Task: estimate the r2SCAN+DMFT at 600 K with a fixed double counting result for Ga4Mn [Im-3m].
Answer: smaller of the magnetic-ion shares of the valence and conduction band edge states in DMFT, taken as 0 when no gap exists or a wide band sets it 0.00 %

Q: What does r2SCAN+DMFT at 600 K with U = 4.3 eV give for MgMo2O4 [Fd-3m] (u: 4.3, double counting: following, bands: r2scan, kelvin: 600)?
A: The smaller of the magnetic-ion shares of the valence and conduction band edge states in DMFT, taken as 0 when no gap exists or a wide band sets it is 83 %.

Task: estimate the PBEsol+DMFT at 600 K result for Cr2Nb8O7 [I4/mmm] (double counting: following, bands: pbesol, kelvin: 600).
Answer: smaller of the magnetic-ion shares of the valence and conduction band edge states in DMFT, taken as 0 when no gap exists or a wide band sets it 0.00 %

Q: What does r2SCAN+DMFT at 600 K with a fixed double counting give for Fe16ScTi3Zr4 [R3m]?
A: The smaller of the magnetic-ion shares of the valence and conduction band edge states in DMFT, taken as 0 when no gap exists or a wide band sets it is 0.00 %.